DFT results

We ran r²SCAN+rVV10 on ordered In0.5Al0.5S (C2/c) and found that its theoretical E_gap is 0.7 eV. When Ti4GaC2Se (P-6m2) is calculated with r2SCAN, the ⟨q_Bader⟩(Ti) is 1.56 e, the ⟨q_Bader⟩(Ga) is -0.95 e, the ⟨q_Bader⟩(C) is -2.07 e and the ⟨q_Bader⟩(Se) is -1.16 e. When NiPtS4 (P2/m) is calculated with r²SCAN+rVV10, the elastic stiffness constant C44 is 8.5 GPa, the elastic stiffness constant C55 is 6.5 GPa, the elastic stiffness constant C66 is 63.5 GPa, the elastic stiffness constant C15 is 1.9 GPa, the elastic stiffness constant C25 is -1.8 GPa and the elastic stiffness constant C35 is 0.5 GPa. When TiAg2 (Cmmm) is calculated with PBEsol, the density of states N(E) averaged over approximately E_F ± 0.2 eV is 0.905 states/eV per atom, the DOS spin polarization near E_F is 23.04 %, the Hill-averaged shear modulus G_H is 36.66 GPa, the E_VRH is 99.52 GPa, the direction-averaged ω_p is 4.043 eV and the orientationally averaged ρλ figure of merit is 11.90 10⁻¹⁶ Ω m². When boron phosphide (BP) (P-6m2) (-1% strain applied along the [1-100] axis) is calculated with GFN1-xTB (tight binding), the lowest zone-centre optic mode frequency (negative when imaginary) is -267.6 1/cm. We ran r2SCAN on Hf5Sn3Se (P6_3/mcm) and found that its unscreened Drude plasma frequency ħω_p is 2.47 eV, its minimum principal-axis bare plasma energy ħω_p,min is 2.11 eV, its lowest plasmon excitation energy is 17.73 eV, its solar-weighted absorptance of an optically thick sample is 48 %, its fraction of daylight transmitted by a 10-nm-thick film is 25 % and its bandwidth of hyperbolic dispersion is 0.00 eV. We ran HSE06 on SrDy2O4 (Fd-3m) (remark: 4f levels left out) and found that its theoretical E_gap is 5.1 eV. We ran r²SCAN+rVV10 on Ia-3 Pr2O3(100) on Fm-3m NaF(100) and found that its separation work is 1.13 J/m^2, its shortest interatomic distance across the interface is 2.13 Å and its dipole-induced potential shift at the interface is -1.38 eV. We ran PBEsol on ordered TiPtSn0.75Si0.25 (Amm2) and found that its volume per atom is 19 Å³ per atom. When wurtzite-stannite Cu2MgSiSe4(110) surface (terminated by MgSe over CuSe, from the bulk band edges) is calculated with HSE06, the surface EA is 3.5 eV. We ran r2SCAN on Ba2CaC6O6N6 (R-3) and found that its mean onsite force constant of the barium atoms is 86 N/m, its mean onsite force constant of the calcium atoms is 133 N/m, its mean onsite force constant of the carbon atoms is 842 N/m, its mean onsite force constant of the oxygen atoms is 380 N/m and its mean onsite force constant of the nitrogen atoms is 589 N/m. We ran evGW0 on YCd4O(BO3)3 (Cm) (structure relaxed at the r²SCAN level) and found that its theoretical E_gap is 4.6 eV.